With r²SCAN, we obtain for the 155Gd Mössbauer spectrum of SnPtGd in P-62m, hexagonal an isomer shift against a source in SmPd3 (Gd) of 0.41 mm/s, a quadrupole coupling (Gd) of 2.80 mm/s, a field gradient Vzz (Gd) of 6.37 ×10²¹ V/m² and a field gradient's asymmetry (Gd) of 0.37. Calculations on the 155Gd Mössbauer spectrum of GdCd4O(BO3)3 in Cm with r²SCAN yield an isomer shift against a source in SmPd3 (Gd) of 0.52 mm/s, a quadrupole coupling (Gd) of -7.30 mm/s, a field gradient Vzz (Gd) of -16.6 ×10²¹ V/m² and a field gradient's asymmetry (Gd) of 0.87. With r²SCAN, we obtain for the 155Gd Mössbauer spectrum of YGdS3 in Pnma, orthorhombic an isomer shift against a source in SmPd3 (Gd) of 0.61 mm/s, a quadrupole coupling (Gd) of -4.22 mm/s, a field gradient Vzz (Gd) of -9.59 ×10²¹ V/m² and a field gradient's asymmetry (Gd) of 0.26. With r2SCAN+rVV10, we obtain for the 155Gd Mössbauer spectrum of CuGdSrTe2S in Cmcm, orthorhombic an isomer shift against a source in SmPd3 (Gd) of 0.56 mm/s, a quadrupole coupling (Gd) of -1.63 mm/s, a field gradient Vzz (Gd) of -3.71 ×10²¹ V/m² and a field gradient's asymmetry (Gd) of 0.43.